Task: estimate the r²SCAN result for Bi3CuO6 (space group Cmc21).
Answer: N(EF) including spin-orbit coupling 0.28 per eV per atom

Q: What does r²SCAN give for Ag₂AuMg₂ (space group C2/m)?
A: The N(EF) including spin-orbit coupling is 0.27 per eV per atom.

Task: estimate the r²SCAN result for Sc8RhAu2 (space group C2/m).
Answer: N(EF) including spin-orbit coupling 0.39 per eV per atom

Q: What does r²SCAN give for Ba₂Sn₁₅Sr₂ (space group R3̄m)?
A: The N(EF) including spin-orbit coupling is 0.55 per eV per atom.

Q: What does r2SCAN+rVV10 give for Se₂Te (space group Cmmm)?
A: The N(EF) including spin-orbit coupling is 0.14 per eV per atom.